Simulation summary

| Compound | Symmetry | Theory | Unit cell volume (Z = 2) [Å³] |
|---|---|---|---|
| InGeTe₃ | P3̄1m, no. 162 | BEEF-vdW | 347.9 |